r²SCAN, with a core hole gives Na6Te5 (Imm2) (element: Te) a site-averaged tellurium 3d5/2 XPS binding energy calculated with a core hole of 572.12 eV.
r²SCAN, with a core hole predicts that YTe5 (P4/nmm) (element: Te) has a site-averaged tellurium 3d5/2 XPS binding energy calculated with a core hole of 572.39 eV and a ΔE_B of Te 3d5/2 (max − min over sites) of 0.75 eV.